First-principles data

compound  space group  case  theory  near-Fermi-level density of states (DOS, window half-width ≈ 0.4 eV) [states/eV per atom]
tetragonal RuSn₂  I4/mcm  -  DFT (r2SCAN)  0.609
WMn2  P63/mmc  Fe substituting for Mn (site 1 of 2), 1 in 24  r2SCAN+SOC  1.152